When ordered Ga0.5Al1.5O3 (Cm) (temperature: 300, grain: 20) is calculated with PBEsol, the κ_lat,c (300 K, BTE, PBEsol) is 21.04 W/(m·K).
When La2Be2SiO7 (P-421m) (temperature: 300) is calculated with PBEsol, the κ_lat,c (300 K, BTE, PBEsol) is 8.07 W/(m·K).